Calculated properties

r2SCAN gives tetragonal Hf5Co4Rh in P4/mmm an E_above_hull of 12 meV per atom, a cohesive energy per atom of 6.12 eV per atom, an electronic density of states at the Fermi level N(E_F) of 0.43 per eV per atom, a bare Sommerfeld coefficient of 10.2 mJ/(mol K²), a density of 12.61 g cm⁻³ and an E_form (SOC) of -0.516 eV per atom.

r2SCAN predicts that orthorhombic Nb6Mo5Cr in Immm has an E_above_hull of 40 meV per atom, a cohesive energy per atom of 5.93 eV per atom, an electronic density of states at the Fermi level N(E_F) of 0.61 per eV per atom, a bare Sommerfeld coefficient of 17.4 mJ/(mol K²) and a density of 9.10 g cm⁻³.